DFT results

| compound | space group | method | remark | result |
|---|---|---|---|---|
| BiLa₆Sb₅ | C2/m | r²SCAN+rVV10 | metallic, and in good metals electrons carry most of the heat | bulk-to-shear modulus ratio 1.72; speed of longitudinal sound waves 3.92 km s⁻¹; shear wave velocity 2.25 km s⁻¹; average elastic wave velocity v_m 2.49 km s⁻¹; Debye temperature 227 K; minimum lattice thermal conductivity 0.44 W m⁻¹ K⁻¹ |
| La15GdO24 | C2 | r²SCAN | - | electron effective mass 0.73 m_0 |
| Ir₆Lu₂YCa₃ | Cmmm | PET-OMat-S (machine-learned potential) | - | frequency of the lowest Γ-point optical mode (negative values denote imaginary frequencies) 62.18 cm^-1 |
| ZnMg₃O₄ | C2/m | TM | - | E_form -2.5 eV atom⁻¹ |